Calculated properties

[PBEsol] Al2PAs [P3m1] (remark: without LO-TO splitting): highest optical phonon frequency at Γ = 414 1/cm
[r2SCAN+rVV10] C14H12MnN6O6 [P21/c, monoclinic]: electron m* (∥ b) = 1.8 m₀, m_e* at 13° from [101] = 12 m₀, effective mass m_n* for electrons 20° away from the c axis = 32 m₀
[r2SCAN] Ir2Sc3Sn [P4/mmm, tetragonal] (remark: metallic, and in good metals electrons carry most of the heat): K/G = 2.14, longitudinal sound velocity = 4.47 km s⁻¹, sound velocity v_T (shear mode) = 2.40 km s⁻¹, mean sound velocity v_m = 2.68 km s⁻¹, θ_D = 300 K, minimal lattice thermal conductivity (k_min) = 0.73 W/m-K
[r2SCAN] Cu9In2La3 [Immm, orthorhombic]: ħω_p = 3.40 eV, √⟨v_F²⟩ = 3.84 ×10⁵ m/s, resistivity–mean free path product (ρλ) = 18.3 ×10⁻¹⁶ Ω m², smallest principal plasma frequency = 3.16 eV, maximum plasma energy ħω_p = 3.71 eV, ρλ along the most favorable axis = 15.3 ×10⁻¹⁶ Ω m²
[r2SCAN] Gd2YPt2CuIn3 [Amm2]: Gd 5d partial density of states at the Fermi level per eV per Gd atom = 0.77, Gd 4f partial density of states at the Fermi level per eV per Gd atom = 0.041, Y 4d partial density of states at the Fermi level per eV per Y atom = 0.76, Pt 5d partial density of states at the Fermi level per eV per Pt atom = 0.18, Cu 3d partial density of states at the Fermi level per eV per Cu atom = 0.070, In 5s partial density of states at the Fermi level per eV per In atom = 0.034
[r2SCAN+U] CsF6NiPd [C2, monoclinic]: 5p orbital population per Cs atom (occupied states) = 6.0, occupied Cs 5p band centre relative to the VBM = -6.15 eV, 3d orbital population per Ni atom (occupied states) = 8.1, occupied Ni 3d band centre relative to the VBM = -2.60 eV, 4d orbital population per Pd atom (occupied states) = 7.9, occupied Pd 4d band centre relative to the VBM = -3.03 eV
[r2SCAN] FeNiS4 [P21/c, monoclinic]: spacing between the uppermost valence band and the next one of like spin = 0.52 eV
[PBEsol] BiRu3SbTi2 [Cm, monoclinic]: atomic volume = 17.0 Å³/atom
[r2SCAN+U] Fe2O4Y [C2/m, monoclinic]: stiffness matrix element C11 = 237 GPa, stiffness matrix element C12 = 124 GPa, stiffness matrix element C13 = 129 GPa, stiffness matrix element C22 = 238 GPa, stiffness matrix element C23 = 121 GPa, stiffness matrix element C33 = 215 GPa
[r2SCAN+rVV10] rhombohedral TlSbTe2(0001)/orthorhombic Ag3AsS4(010) junction: ideal work of separation = 0.33 J m⁻², shortest nearest-neighbor distance across the interface = 2.98 angstrom, potential step due to the interface dipole = -0.79 eV
[PBEsol+DMFT] CuRuW [I4mm, tetragonal]: largest screened d-shell local moment in the paramagnetic phase = 0.199 μ_B, maximum equal-time d-shell moment = 1.514 μ_B, quasiparticle mass enhancement = 1.159
[r2SCAN with HSE06 band edges] DyNbO4 [I41/a], interstitial O: zero-phonon line energy E_ZPL for capture of an electron by the defect with charge 0 = 2.79 eV, configuration-coordinate crossing-point barrier for electron capture by the 0 charge state = 0.01 eV